DFT results

Within r²SCAN with HSE06 band edges, the Ir vacancy (V_Ir) in Ba3Ir(CN)3 in P63/m, no. 176 (in the growth that favours it most) is found to have a formation energy with Fermi level at valence band top (charge +1) of 2.19 eV.